DFT results

Crystal & Space group & Case & Method & G0W0 class margin [eV] & Signed inversion gap at the G0W0 level (negative when bands are inverted) [eV] & Lasting inversion energy E_inv at the G_0W_0 level [eV] \\
\hline
La2GeS & R-3m, no. 166 & start: HSE06 & G₀W₀@HSE06 with spin-orbit coupling & 0.50 & -0.50 & -0.50 \\